First-principles data

With r2SCAN+U, we obtain for Ti4Sc2O9 (space group #9) a maximum sphere-projected spin moment of 0.66 μ_B and a stabilization energy of the best altermagnetic state over the best competing magnetic state of -1.7 meV per magnetic atom. With SCAN+rVV10, we obtain for S substituting for Se in Y6P3TeSe2 (space group P-1) (1 in 6) a density of states within about 0.4 eV of the Fermi energy of 0.316 states/eV per atom. With DFT-r2SCAN, we obtain for Cr2Ti2C3 (space group #166) a D_calc of 5.31 g/cm^3, a signed distance to the hull of all other phases (positive above) of 10 meV/atom, a cohesive energy (E_coh) of 6.15 eV atom⁻¹ and a density of states at the Fermi energy of 0.38 per eV per atom. Calculations on potassium tetrafluoroiodate (KIF4) (space group #140) with DFT-r2SCAN yield an abs(C_Q) for I of 3813 MHz, an I NQR frequency ν_NQR (highest line) of 1144 MHz, an electric field gradient (EFG) V_zz at fluorine nuclei of 14.9 ×10²¹ V/m² and a F quadrupolar asymmetry parameter η_Q of 0.20. Calculations on Fm-3m BaF2(111) on Pnma YCuS2(001), fit 2 with r2SCAN+rVV10 with HSE06 band edges yield a valence band offset ΔE_v (positive if lower in the substrate) of -3.12 eV and a conduction band offset ΔE_c (positive if lower in the substrate) of 3.07 eV. Calculations on Ta2ON2 (space group #115) with DFT-r2SCAN yield a D_calc of 13.27 g/cm^3, a signed distance to the hull of all other phases (positive above) of 117 meV/atom, a cohesive energy (E_coh) of 7.40 eV atom⁻¹ and a density of states at the Fermi energy of 0.16 per eV per atom. Calculations on TiTe4 (space group #124) with r2SCAN+rVV10 yield a G of 23.5 GPa, an elastic modulus of 57.3 GPa, a Poisson ratio of 0.22, a D_calc of 6.34 g/cm^3, a bulk modulus of 33.3 GPa and an A_U of 0.88. Calculations on AuPd4 (space group I4/mmm) with DFT-HSE06 yield a cell volume per atom of 15.5 Å³ per atom. Calculations on Pt2CuK2O6 (space group #12) with r2SCAN+U yield a spin splitting between the valence band edges of 0.23 eV and a width of the fully spin-polarized energy window above the CBM of 0.41 eV. Calculations on Al4ThC4 (space group #87) with HSE06 with spin–orbit coupling yield a S_undoped(300 K) with DOS scattering of 14 μV/K, a S_undoped(600 K) with DOS scattering of -140 μV/K and a S_undoped(900 K) with DOS scattering of -174 μV/K. Calculations on Sr2GeSe4 (space group #40) with r2SCAN+rVV10 yield a mean on-site interatomic force constant (IFC) for Sr of 66 N/m, a mean on-site interatomic force constant (IFC) for Ge of 219 N/m and a mean on-site interatomic force constant (IFC) for Se of 103 N/m. Calculations on Ca4AsPO (space group #107) with DFT-r2SCAN yield a Pugh's ductility index (B/G) of 1.37, a longitudinal sound velocity v_L of 6.42 km s⁻¹, a v_t of 3.91 km s⁻¹, an average speed of sound of 4.32 km s⁻¹, a Debye temperature of 458 K and a lower limit of lattice thermal conductivity of 1.0 W/(m·K). Calculations on Al3Ga2InP6 (space group #115) (under 0.5 GPa) with DFT-PBEsol yield a frequency of the lowest Γ-point optical mode (negative values denote imaginary frequencies) of 59.38 cm-1, an average lattice thermal conductivity at room temperature of 28.47 W/(m·K), a lattice thermal conductivity perpendicular to the c axis at room temperature of 33.48 W/(m·K), a κ_ph ∥ c at room temperature of 18.45 W/(m·K) and an average lattice thermal conductivity of the isotopically pure crystal at room temperature of 28.81 W/(m·K). Calculations on Zr3Co3Si (space group C2/m) with DFT-r2SCAN yield a mean Bader basin volume V_Bader of Zr of 14.5 Å³, a mean Bader basin volume V_Bader of Co of 17.2 Å³ and a mean Bader basin volume V_Bader of Si of 16.5 Å³. With r2SCAN with spin–orbit coupling, we obtain for Ga8PtO8 (space group #225) a valence-band split-off energy of 0.46 eV, a spin splitting of the valence band of 0.00 meV, a linear spin-splitting coefficient for holes of 0.00 eV Å, a spin splitting of the conduction band of 0.00 meV and a linear spin-splitting coefficient of the conduction band of 0.00 eV Å. Calculations on the (01-18) surface plane of Sc2NaAsS2 (space group #166) with DFT-r2SCAN yield a surface energy of 0.60 J m-2.